Computed values

[r²SCAN+rVV10] a-As19S73Te8 (remark: a learned potential made the glass): mass density ρm = 2.900 g/cc, Young's modulus = 13.189 GPa, mean number of nearest neighbours = 2.220, bond length (mean) = 2.244 Å, formation energy E_f = 0.031 eV per atom
[PBEsol] Nb4Co5NiAl2 in Amm2: V/N = 12.9 Å3/atom
[WC] SrSe2 in Pnnm: V/N = 32.6 Å3/atom
[r²SCAN] amorphous Ni85N15 (remark: a learned potential made the glass; some cells are partly ordered): dens. = 8.27 g/cc
[RS-DDH] KClF6 in R-3: calculated electronic band gap = 6.31 eV
[r²SCAN+rVV10] Sr2Bi2O5 in Pnma: area-weighted mean surface energy from the Wulff construction = 0.52 J/m2, Wulff area fraction of the main facet family = 46 %, equilibrium morphology flatness = 1.85, Wulff shape elongation = 1.25, Wulff crystal sphericity = 0.84, ΔEf (5 nm particle) = -2.090 eV per atom
[r²SCAN+rVV10] KSn2Cl5 in I4/mcm, (001) surface, ending in half a plane of Sn2Cl over 2 Cl: specific surface energy = 0.30 J/m2
[r²SCAN+rVV10] Hg2GePo4 in I-4: spectral reflectance R(λ) at 450 nm = 44 %, spectral reflectance R(λ) at 550 nm = 48 %, spectral reflectance R(λ) at 633 nm = 46 %, spectral reflectance R(λ) at 650 nm = 45 %
[r²SCAN] α-quartz silica in P3221, B diffusing interstitially, +3 charge state: migration barrier Em in the [0 0 1] direction = 0.69 eV, upper-bound estimate of the three-dimensional migration energy barrier = 1.84 eV
[WC] Sr4GeS5 in I4/mmm: calculated electronic band gap = 1.23 eV
[r²SCAN] HZO in Pc, defect pair of a substitutional Al impurity at the Hf site and a substitutional C impurity at the O site, an ordered alloy: (+3/0) charge transition level above the VBM = 2.59 eV, (0/−3) charge transition level above the VBM = 2.75 eV
[r²SCAN] BaLa2ZnS5 in I4/mcm, pair of Ba_La and La_Ba antisite defects, charge: 0: antisite pair formation energy (nearby sites) = 1.21 eV